{"compound": "Ta₂Ca₄O₉", "space_group": "#14", "method": "r2SCAN+SOC", "SOC-induced valence-band spin splitting [meV]": 0.00, "spin-splitting parameter α of the valence band [eV Å]": 0.00, "spin-orbit-induced spin splitting in the conduction band [meV]": 0.00, "spin-splitting strength α in the conduction band [eV Å]": 0.00}